an optimally tuned hybrid (PBE-based) run on hexagonal Sc2O2S (#194) finished: computed optimally tuned hybrid-functional separation between the lowest direct gap and the fundamental gap = 0.55 eV, tuned short-range exact-exchange admixture = 31.3 %, mean-square spread of the Wannier orbital chosen for optimal tuning = 2.12 Å²
an optimally tuned hybrid (PBE-based, with a spin-orbit correction) run on monoclinic Zn2As2O7 (#12) finished: computed optimally tuned hybrid-functional separation between the lowest direct gap and the fundamental gap = 0.44 eV
an optimally tuned hybrid (PBE-based, with a spin-orbit correction) run on Ag2MoO4 (Fd-3m) finished: computed optimally tuned hybrid-functional separation between the lowest direct gap and the fundamental gap = 0.00 eV
an optimally tuned hybrid (PBE-based) run on T2-MgAl2C2 (#164) finished: computed optimally tuned hybrid-functional separation between the lowest direct gap and the fundamental gap = 1.32 eV, tuned short-range exact-exchange admixture = 19.8 %, mean-square spread of the Wannier orbital chosen for optimal tuning = 2.31 Å²